Simulation summary

At the r2SCAN with HSE06 band edges level, the O(N) defect in tetragonal BeCN2 (space group I-42d) (remark: further charges may be stable) shows a (−1/+1) charge transition level above the VBM of 3.01 eV and a (−1/+1) charge transition level below the CBM of 2.79 eV.
At the DD-RSH-CAM level, O vacancy in hexagonal Y2O2S (space group P-3m1) shows a (−2/−1) charge transition level above the VBM of 4.60 eV and a (−2/−1) charge transition level below the CBM of 0.28 eV.
At the r2SCAN with HSE06 band edges level, the V(Ga) defect in rhombohedral ordered Ga0.5Al1.5O3 (space group R-3) (remark: further charges may be stable) shows a (−3/−2) charge transition level above the VBM of 3.20 eV and a (−3/−2) charge transition level below the CBM of 3.68 eV.
According to r2SCAN with HSE06 band edges, the F(O) defect in monoclinic Mo2YSbO9 (space group C2/c) (8f site, fractional coordinates 0.08, 0.01, 0.9) has a (0/+1) charge transition level above the VBM of 2.67 eV, a (0/+1) charge transition level below the CBM of 1.56 eV, a (−1/0) charge transition level above the VBM of 3.72 eV and a (−1/0) charge transition level below the CBM of 0.51 eV.
At the r2SCAN with HSE06 band edges level, Al on Mg's site in wolframite-type MgWO4 (space group P2/c) (remark: further charges may be stable) shows a (0/+1) charge transition level above the VBM of 3.98 eV and a (0/+1) charge transition level below the CBM of 0.87 eV.
At the DFT-r2SCAN level, the (Mg(Si)–Hf(Si)) defect complex in α-quartz SiO2 (remark: the host may rearrange around Hf_Si–Mg_Si(0)) shows a (−1/0) charge transition level above the VBM of 2.47 eV.
At the r2SCAN with HSE06 band edges level, the Cd(Ag) defect in monoclinic MnAgO4 (space group P2_1/c) (remark: further charges may be stable) shows a (0/+1) charge transition level above the VBM of 1.23 eV.
At the DD-RSH-CAM level, P on S's site in Se2S (space group C2) shows a (−1/0) charge transition level above the VBM of 1.19 eV and a (−1/0) charge transition level below the CBM of 1.07 eV.
According to r2SCAN+rVV10 with HSE06 band edges, the As(Mo) defect in 2H-MoS2 (space group P6_3/mmc) has a (−1/0) charge transition level above the VBM of 0.37 eV, a (−1/0) charge transition level below the CBM of 1.10 eV, a (−2/−1) charge transition level above the VBM of 1.38 eV and a (−2/−1) charge transition level below the CBM of 0.10 eV.
According to DFT-HSE06, As on In's site in In8As7P (space group F-43m) (site 16e at 0.13 0.13 0.13) (remark: further charges may be stable) has a (+1/+2) charge transition level above the VBM of 0.39 eV and a (+1/+2) charge transition level below the CBM of 0.14 eV.
At the r2SCAN with HSE06 band edges level, the Nb(Ag) defect in orthorhombic Nb3AgO8 (space group Ibam) (remark: further charges may be stable) shows a (+3/+4) charge transition level above the VBM of 2.36 eV and a (+3/+4) charge transition level below the CBM of 0.68 eV.
At the DFT-HSE06 level, the (Sc(Zr)–F(O)) defect complex in m-ZrO2 shows a (0/+1) charge transition level above the VBM of 0.29 eV and a (0/+1) charge transition level below the CBM of 4.91 eV.
According to r2SCAN with HSE06 band edges, Ta on Al's site in AlTaO4 (space group I41md) has a (+1/+2) charge transition level above the VBM of 3.35 eV, a (+1/+2) charge transition level below the CBM of 0.92 eV, a (0/+1) charge transition level above the VBM of 3.55 eV, a (0/+1) charge transition level below the CBM of 0.73 eV and a (−1/0) charge transition level above the VBM of 3.88 eV.
According to r2SCAN with HSE06 band edges, the Zr(La) defect in rhombohedral La2OSeF2 (space group R-3m) (6c (0, 0, 0.13)) (remark: further charges may be stable) has a (−1/+1) charge transition level above the VBM of 3.20 eV and a (−1/+1) charge transition level below the CBM of 0.56 eV.
At the r2SCAN with HSE06 band edges level, F on O's site in Hf7ZrO16 (space group P-1) (site 2i at 0.24 0.95 0.36) (remark: further charges may be stable) shows a (0/+1) charge transition level above the VBM of 4.83 eV and a (0/+1) charge transition level below the CBM of 0.76 eV.
At the DFT-HSE06 level, the Li(i) defect in Ge33.33O66.67 glass (arithmetic mean over sites) (remark: this method failed its lab check; a learned potential made the glass) shows a (0/+1) charge transition level above the VBM of 4.95 eV and a (0/+1) charge transition level below the CBM of 0.27 eV.